Computed values

Calculations on Ce4N2Te2S in C2/m with r2SCAN meta-GGA yield a field gradient Vzz (S) of -1.67 ×10²¹ V/m², a field gradient's asymmetry (S) of 0.95, a quadrupole coupling size (S) of 2.81 MHz and a highest NQR line (S) of 1.60 MHz.
Calculations on Co4Ni in I4/m with r2SCAN meta-GGA yield a vibrational free energy (50 K) of 37 meV/atom, a vibrational free energy (100 K) of 35 meV/atom, a vibrational free energy (200 K) of 21 meV/atom, a vibrational free energy (298 K) of -3 meV/atom, a vibrational free energy (600 K) of -120 meV/atom and a vibrational free energy (1000 K) of -334 meV/atom.
Calculations on LaScIn in P4/nmm, no. 129 with r2SCAN meta-GGA yield a field gradient Vzz (La) of 7.99 ×10²¹ V/m², a field gradient's asymmetry (La) of 0.00, a quadrupole coupling size (La) of 39.8 MHz, a highest NQR line (La) of 8.53 MHz, a field gradient Vzz (Sc) of 1.09 ×10²¹ V/m² and a field gradient's asymmetry (Sc) of 0.00.
With r2SCAN meta-GGA, we obtain for Nd3SbO7 in Cmcm, no. 63 (remark: has imaginary modes) a most imaginary phonon frequency of -40 cm-1 and a highest phonon frequency of 758 cm-1.
With r2SCAN meta-GGA, we obtain for Ta3C in R-3m, no. 166 (remark: −3.26 eV and −2.73 eV on other faces) an adsorption energy of Cl by r2SCAN of -2.84 eV.
Calculations on Tl2Pt5S6 in P21/c, no. 14 with r2SCAN meta-GGA yield an electron density of states mass of 2.7 m_e, an effective density of conduction states at 300 K of 1.1e+20 per cm³, a distance to the next conduction band of 0.00 eV, a hole mass of 1.4 m_e, a hole density of states mass of 1.6 m_e and an effective density of valence states at 300 K of 5.2e+19 per cm³.
With r2SCAN meta-GGA, we obtain for La2FeMo3C4 in C222 (remark: doubtful: the cell and its end members may not have kept one structure) an energy of mixing from LaFe2C2 and LaMo2C2 in the I4/mmm structure of 54.94 meV/atom.
With r2SCAN meta-GGA, we obtain for Sc2N in P63mc, no. 186 a colour CIELAB (L*) of 63, a colour CIELAB (a*) of 1, a colour CIELAB (b*) of 7 and a colour CIELAB (C*) of 7.
Calculations on UCoAl4 in P-62m, no. 189 (+3% uniaxial deformation along [0001], cell otherwise fixed) with GGA-PBEsol yield a mean distance to the nearest neighbour of 2.563 Å, a shortest distance from Co to its first shell of neighbours of 2.333 Å and a longest distance from Co to its first shell of neighbours of 2.738 Å.
Calculations on CaZnTaN3 in Cc with HSE06 hybrid DFT yield a calculated band gap of 3.94 eV.
With r2SCAN meta-GGA, we obtain for VMo11 in Immm, no. 71 a resistivity times mean free path along worst axis of 8.87 ×10⁻¹⁶ Ω m².
With r2SCAN meta-GGA, we obtain for Mg4Pd5Zn in P4/mmm a shear modulus of 39.9 GPa, a Young's modulus of 107 GPa, a Poisson ratio of 0.34, a density of 7.53 g/cm³, a hydrostatic bulk modulus of 113 GPa and a universal anisotropy index of 2.7.